Ni13Dy3B2 (P6/mmm)
functional: r2SCAN
vibrational entropy (50 K): 41 J/(mol K)
vibrational entropy (100 K): 158 J/(mol K)
vibrational entropy (200 K): 369 J/(mol K)
vibrational entropy (298 K): 522 J/(mol K)
vibrational entropy (600 K): 817 J/(mol K)
vibrational entropy (1000 K): 1040 J/(mol K)

Zn2SnO4 (Cmmm)
functional: r2SCAN
vibrational entropy (50 K): 10.5 J/(mol K)
vibrational entropy (100 K): 38.5 J/(mol K)
vibrational entropy (200 K): 96.6 J/(mol K)
vibrational entropy (298 K): 146.3 J/(mol K)
vibrational entropy (600 K): 252.0 J/(mol K)
vibrational entropy (1000 K): 337.4 J/(mol K)